{"formula": "Al12Ga3Zn", "sg": "P4/mmm", "xc": "r2SCAN", "energy above hull [meV/atom]": 51, "cohesive energy [eV/atom]": 3.27, "states at Fermi level [per eV per atom]": 0.35, "unenhanced Sommerfeld coefficient [mJ/(mol K²)]": 13.3, "density [g/cm³]": 3.88}
{"formula": "SrCaO3", "sg": "P4/nmm", "xc": "a learned potential, harmonic, at constant volume, without any electrons' part, on a structure that the potential relaxed and DFT didn't", "harmonic heat capacity at 298 K by a learned potential [J/(mol K)]": 104.5}
{"formula": "In4Sn4Bi", "sg": "I4/mmm", "xc": "r2SCAN", "energy above hull [meV/atom]": 147, "cohesive energy [eV/atom]": 2.64, "states at Fermi level [per eV per atom]": 0.46, "unenhanced Sommerfeld coefficient [mJ/(mol K²)]": 9.72, "density [g/cm³]": 7.65, "formation energy with spin-orbit coupling [eV/atom]": 0.133}
{"formula": "CoB", "sg": "Pnma", "case": "+3% biaxial strain in the (010) plane", "xc": "PBEsol+DMFT", "electronic heat capacity coefficient γ [mJ/(mol K²)]": 1.422, "experiment": "unstrained CoB (Pnma): Sommerfeld coefficient 0.66 mJ/(mol K²)"}
{"formula": "Ga3Pd2La3", "sg": "P-62m", "xc": "r2SCAN", "energy above hull [meV/atom]": 130, "cohesive energy [eV/atom]": 4.29, "states at Fermi level [per eV per atom]": 0.74, "unenhanced Sommerfeld coefficient [mJ/(mol K²)]": 14.00, "density [g/cm³]": 7.28}
{"formula": "Al5RuCo4", "sg": "P4/mmm", "xc": "r2SCAN", "energy above hull [meV/atom]": 14, "cohesive energy [eV/atom]": 4.88, "states at Fermi level [per eV per atom]": 0.24, "unenhanced Sommerfeld coefficient [mJ/(mol K²)]": 5.7, "density [g/cm³]": 6.63}
{"formula": "IrPt3Ni3", "sg": "R-3", "case": "(0001) surface, 8.6 Å film", "xc": "PBEsol+DMFT", "electronic heat capacity coefficient γ [mJ/(mol K²)]": 51.835}
{"formula": "Nb3Fe", "sg": "Pm-3n", "xc": "r2SCAN", "energy above hull [meV/atom]": 43, "cohesive energy [eV/atom]": 5.96, "states at Fermi level [per eV per atom]": 0.77, "unenhanced Sommerfeld coefficient [mJ/(mol K²)]": 7.24, "density [g/cm³]": 8.37}
{"formula": "Ir2RhW", "sg": "Amm2", "xc": "r2SCAN", "energy above hull [meV/atom]": 0.0, "cohesive energy [eV/atom]": 7.26, "states at Fermi level [per eV per atom]": 0.59, "unenhanced Sommerfeld coefficient [mJ/(mol K²)]": 5.60, "density [g/cm³]": 19.47, "formation energy with spin-orbit coupling [eV/atom]": -0.344}
{"formula": "Hf3Sc2YN6", "sg": "C2/m", "xc": "r2SCAN", "energy above hull [meV/atom]": 20, "cohesive energy [eV/atom]": 7.05, "states at Fermi level [per eV per atom]": 0.22, "unenhanced Sommerfeld coefficient [mJ/(mol K²)]": 6.2, "density [g/cm³]": 9.23, "formation energy with spin-orbit coupling [eV/atom]": -2.044}
{"formula": "Mg9Si5", "sg": "R-3c", "xc": "r2SCAN", "energy above hull [meV/atom]": 91, "cohesive energy [eV/atom]": 2.87, "states at Fermi level [per eV per atom]": 0.04, "unenhanced Sommerfeld coefficient [mJ/(mol K²)]": 1.4, "density [g/cm³]": 2.21}
{"formula": "HfNp3Rb4S8", "sg": "R-3m", "xc": "r²SCAN+rVV10", "energy above hull [meV/atom]": 30, "cohesive energy [eV/atom]": 4.93, "states at Fermi level [per eV per atom]": 0.17, "unenhanced Sommerfeld coefficient [mJ/(mol K²)]": 6.4, "density [g/cm³]": 5.71, "formation energy with spin-orbit coupling [eV/atom]": -1.778}
{"formula": "Ti4GeB4N", "sg": "R3m", "case": "element: Ge", "xc": "a learned potential, harmonic, on a structure that the potential relaxed and DFT didn't", "ratio of the lowest phonon gap's upper edge to its lower (1 if there is no gap) by a learned potential": 1.24, "zero-point energy by a learned potential [meV per atom]": 85.4, "vibrational entropy at 298 K by a learned potential [J/(mol K)]": 138, "mean frequency of Ge's vibrations by a learned potential [cm⁻¹]": 161, "root-mean-square displacement of Ge along one axis at 298 K by a learned potential [Å]": 0.075}
{"formula": "FeW3", "sg": "Cmmm", "xc": "r2SCAN", "energy above hull [meV/atom]": 110, "cohesive energy [eV/atom]": 7.03, "states at Fermi level [per eV per atom]": 0.49, "unenhanced Sommerfeld coefficient [mJ/(mol K²)]": 4.64, "density [g/cm³]": 16.86, "formation energy with spin-orbit coupling [eV/atom]": 0.117}
{"formula": "Sn3NiLa2", "sg": "Pmm2", "xc": "r2SCAN", "energy above hull [meV/atom]": 82, "cohesive energy [eV/atom]": 4.41, "states at Fermi level [per eV per atom]": 0.44, "unenhanced Sommerfeld coefficient [mJ/(mol K²)]": 6.24, "density [g/cm³]": 7.06, "formation energy with spin-orbit coupling [eV/atom]": -0.693}
{"formula": "AlCu2Ca", "sg": "P63/mmc", "case": "element: Al", "xc": "r²SCAN, harmonic", "ratio of the lowest phonon gap's upper edge to its lower (1 if there is no gap) by r2SCAN": 1.51, "zero-point energy by r2SCAN [meV per atom]": 32.5, "vibrational entropy at 298 K by r2SCAN [J/(mol K)]": 130.8, "mean frequency of Al's vibrations by r2SCAN [cm⁻¹]": 256, "mean force constant of Al by r2SCAN [N/m]": 120, "root-mean-square displacement of Al along one axis at 0 K by r2SCAN [Å]": 0.0555}
{"formula": "Ga5CoY3", "sg": "P-62m", "xc": "r2SCAN", "energy above hull [meV/atom]": 26, "cohesive energy [eV/atom]": 4.14, "states at Fermi level [per eV per atom]": 0.33, "unenhanced Sommerfeld coefficient [mJ/(mol K²)]": 7.11, "density [g/cm³]": 6.51}
{"formula": "AuTi4Si4", "sg": "C2/m", "xc": "r2SCAN", "energy above hull [meV/atom]": 47, "cohesive energy [eV/atom]": 5.20, "states at Fermi level [per eV per atom]": 0.47, "unenhanced Sommerfeld coefficient [mJ/(mol K²)]": 10.08, "density [g/cm³]": 6.07, "formation energy with spin-orbit coupling [eV/atom]": -0.672}
{"formula": "InReZr2", "sg": "P4/mmm", "xc": "r²SCAN, quasi-harmonic to first order, at constant pressure, with the electrons' part, if any", "heat capacity at constant pressure at 300 K by r2SCAN [J/(mol K)]": 97.6}
{"formula": "Sr2Ag4In3Sn", "sg": "P-4m2", "xc": "r2SCAN", "energy above hull [meV/atom]": 53, "cohesive energy [eV/atom]": 2.88, "states at Fermi level [per eV per atom]": 0.44, "unenhanced Sommerfeld coefficient [mJ/(mol K²)]": 10.3, "density [g/cm³]": 6.95, "formation energy with spin-orbit coupling [eV/atom]": -0.333}
{"formula": "Sn7Cu2Ca6", "sg": "C2/m", "xc": "r2SCAN", "energy above hull [meV/atom]": 0.0, "cohesive energy [eV/atom]": 3.49, "states at Fermi level [per eV per atom]": 0.27, "unenhanced Sommerfeld coefficient [mJ/(mol K²)]": 9.6, "density [g/cm³]": 4.98, "formation energy with spin-orbit coupling [eV/atom]": -0.618}
{"formula": "H2I3", "sg": "Fdd2", "xc": "r²SCAN+rVV10", "cohesive energy [eV/atom]": 1.72, "states at Fermi level [per eV per atom]": 0.49, "unenhanced Sommerfeld coefficient [mJ/(mol K²)]": 5.80, "density [g/cm³]": 4.14, "formation energy with spin-orbit coupling [eV/atom]": 0.072}
{"formula": "C4H4CdN10", "sg": "Pbcn", "xc": "r²SCAN+rVV10", "isochoric heat capacity (50 K) [J/(mol K)]": 36, "isochoric heat capacity (100 K) [J/(mol K)]": 84, "isochoric heat capacity (200 K) [J/(mol K)]": 152, "isochoric heat capacity (298 K) [J/(mol K)]": 207, "isochoric heat capacity (600 K) [J/(mol K)]": 325, "isochoric heat capacity (1000 K) [J/(mol K)]": 393}
{"formula": "Ga2CuY", "sg": "Cmcm", "xc": "r2SCAN", "energy above hull [meV/atom]": 40, "cohesive energy [eV/atom]": 3.98, "states at Fermi level [per eV per atom]": 0.38, "unenhanced Sommerfeld coefficient [mJ/(mol K²)]": 3.60, "density [g/cm³]": 6.89}